Calculated properties

r²SCAN+rVV10 gives amorphous HfTiO (atomic ratio Hf:Ti:O = 16.7:16.7:66.7) (remark: a learned potential made the glass) a specific heat capacity in the harmonic approximation at 100 K of 0.145 J g⁻¹ K⁻¹, a specific heat capacity in the harmonic approximation at 150 K of 0.228 J g⁻¹ K⁻¹, a specific heat capacity in the harmonic approximation at 200 K of 0.294 J g⁻¹ K⁻¹, a specific heat capacity in the harmonic approximation at 250 K of 0.344 J g⁻¹ K⁻¹, a specific heat capacity in the harmonic approximation at room temperature of 0.381 J g⁻¹ K⁻¹ and a specific heat capacity in the harmonic approximation at 400 K of 0.428 J g⁻¹ K⁻¹.
DFT-r2SCAN predicts that V2Zn4O9 (P2_1, no. 4) has a stiffness coefficient c44 of 37.8 GPa, a stiffness coefficient c55 of 38.8 GPa, a stiffness coefficient c66 of 30.8 GPa, a stiffness coefficient c15 of 12.2 GPa, a stiffness coefficient c25 of 10.4 GPa and a stiffness coefficient c35 of 4.2 GPa.
DFT-r2SCAN gives Sc5HfCu6 (Cmmm) a Bader partial charge averaged over Sc sites of 1.50 e, a Bader partial charge averaged over Hf sites of 1.34 e and a Bader partial charge averaged over Cu sites of -1.47 e.
DFT-PBEsol gives a neutral O vacancy (site 1 of 7) in Sr2V2O7 (P-1) (44-atom cell, from the pure elements) a formation energy E_f of 4.5 eV.
DFT-r2SCAN gives Au2PdBa8N (Cmmm, no. 65) a formation energy per atom of -0.5 eV atom⁻¹.
r²SCAN+rVV10 and r²SCAN predicts that ZnSr2SbAs (Cmc2_1, no. 36) has a stiffness coefficient c11 of 110 GPa, a stiffness coefficient c12 of 28.8 GPa, a stiffness coefficient c13 of 17.8 GPa, a stiffness coefficient c22 of 71.8 GPa, a stiffness coefficient c23 of 18.5 GPa and a stiffness coefficient c33 of 63.1 GPa.
HSE12s gives Ru8W (I4/mmm, no. 139) an electronic DOS in a window of about ±0.2 eV centered on the Fermi energy of 0.877 states/eV per atom.
r²SCAN+rVV10 predicts that ordered Hg0.75Zn0.25Te (I-42m, no. 121) has a shear modulus μ of 15.5 GPa, a Young's modulus of 41.8 GPa, a Poisson's coefficient ν of 0.35, a ρ_calc of 7.43 g/cm³, a bulk modulus of 45.2 GPa and a universal anisotropy index (5G_V/GR + KV/KR − 6) of 1.1.